First-principles data

Q: What does r2SCAN meta-GGA give for Rb2SnCd2Te4 in No. 12?
A: The mean distance between the cadmium site and the 4 closest atoms is 2.882 Å.